With r2SCAN+D3(BJ)+SOC, we obtain for Mg$_3$PdZn$_2$ in P4/mmm a unit-cell volume (Z = 1) of 97.79 Å³. With MEAM (force field), we obtain for Mn2Fe in C2/m a cell volume (Z = 4) of 146.2 Å³. Calculations on Ni4Co in I4/m with DFT (PBEsol) yield a volume of the conventional unit cell (10 atoms) of 103.6 Å³ and a volume per atom of 10.36 Å³. Calculations on tantalum diselenide in C2/m with r2SCAN+D3(BJ) yield a unit cell volume (Z = 6) of 395.1 Å³. With DFT (PBE), we obtain for PbF2 in I4/mmm a unit cell volume of 92.04 Å³ and a number of formula units Z of 2. With r2SCAN+rVV10, we obtain for KSc$_2$HfTaN$_5$ in P6$_3$/mmc a unit cell volume of 491.6 Å³ and a number of atoms in the cell of 40. Calculations on Ni$_6$Si$_2$Ge in P-6 with r2SCAN meta-GGA yield a unit cell volume (9 atoms) of 99.79 Å³ and a volume per atom of 11.09 Å³. With MACE-MPA-0 (machine-learned potential), we obtain for Sr$_2$CdO$_2$I$_2$ in C2/m a volume of the unit cell (14 atoms) of 376.4 Å³. Calculations on AuNi$_2$Zn in I-4m2 with r2SCAN meta-GGA yield a unit cell volume (8 atoms) of 102.4 Å³. With r2SCAN-L, we obtain for La$_2$Ir$_2$Au in P2/m (remark: doubtful: the cell isn't fully relaxed) a conventional cell volume (Z = 1) of 119.7 Å³ and a volume per atom of 23.94 Å³. Calculations on W$_2$AlB$_2$ in P4/mbm with r2SCAN meta-GGA yield a conventional cell volume (Z = 2) of 108.4 Å³. With r2SCAN meta-GGA, we obtain for InGa2Se4 in Cc a unit cell volume of 1558 Å³, a number of atoms in the cell of 56 and a volume per atom of 27.82 Å³. Calculations on Ca$_5$Co$_2$Cd in I4/mcm with DFT (PBE) yield a volume of the conventional unit cell (Z = 4) of 899.2 Å³. With r2SCAN meta-GGA, we obtain for terbium vanadate in I4$_1$/amd a unit-cell volume of 322.3 Å³, a number of formula units Z of 4 and a volume per atom of 13.43 Å³. With r2SCAN+rVV10, we obtain for CaAuGa in Pnma a unit cell volume of 250.6 Å³, a number of atoms in the cell of 12 and a volume per atom of 20.88 Å³. Calculations on β-ruthenium tetraphosphide with vdW-DF3-opt2 yield a unit cell volume (Z = 3) of 234.6 Å³.